Simulation summary

Task: estimate the hybrid DFT (HSE06) result for a nearest-neighbor V_Zr–V_O pair in ordered Hf0.5Zr0.5O2 (Pc) (modeled as an ordered alloy) (remark: the host may rearrange around v_O–v_Zr(0)).
Answer: total spin moment for q = 0 0 Bohr magnetons

Q: What does r2SCAN+rVV10 give for CaSb2O4 (C2/m)?
A: The second-order elastic constant C11 is 49.8 GPa, the second-order elastic constant C12 is 12.5 GPa, the second-order elastic constant C13 is 8.2 GPa, the second-order elastic constant C22 is 155 GPa, the second-order elastic constant C23 is 25.6 GPa and the second-order elastic constant C33 is 50.9 GPa.

Q: What does DFT (r2SCAN) give for ordered Sr0.5Ca0.5Au5 (Pmmm)?
A: The ε″ (interband, 0.5 eV) is 50, the ε″ (interband, 0.75 eV) is 16, the ε″ (interband, 1 eV) is 11, the ε″ (interband, 1.25 eV) is 8.7, the ε″ (interband, 1.5 eV) is 8.3 and the ε″ (interband, 2 eV) is 13.

Task: estimate the r2SCAN and r2SCAN+rVV10 result for CdZnSe2 (I-42d) (remark: signs depend on the cell's orientation).
Answer: electronic contribution to the Pockels coefficient r63 -2.59 pm/V and electronic contribution to the Pockels coefficient r41 -2.63 pm/V